Computed values

BaZnOSe (space group P3m1) was studied in PET-MAD-S 1.6 (machine-learned potential), where its volume per atom equals 23 Å3/atom.
Within r2SCAN, TiVS2 (space group P-3m1) is found to have a volume per atom of 16 Å3/atom.
CaMgRhGe2 (space group I-4m2) was studied in r2SCAN, where its volume per atom equals 19 Å3/atom.
Within r2SCAN, W2Fe21P6 (space group Fm-3m) is found to have a volume per atom of 12 Å3/atom.